DFT results

With r2SCAN, we obtain for As3CsHf2O12 in #167 a strongest infrared line wavenumber of 819 cm^-1, an intensity of the strongest IR band of 5810 km/mol, a ΣI_IR of 16230 km/mol and a highest polar LO phonon frequency of 1003 cm^-1.
Calculations on FO4RhS in #2 with r2SCAN yield a strongest infrared line wavenumber of 1051 cm^-1, an intensity of the strongest IR band of 1710 km/mol, a ΣI_IR of 6007 km/mol and a highest polar LO phonon frequency of 1171 cm^-1.